DFT results

1. rhombohedral Al13 Fe3 (R3c, #161): r²SCAN mean energy for a set of vacant lattice sites 0.66 eV
2. monoclinic Al4 Nb10 Zn1 (P2/m, #10): r²SCAN mean energy for a set of vacant lattice sites 2.78 eV
3. TaGe2 (P6222): r²SCAN mean energy for a set of vacant lattice sites 1.10 eV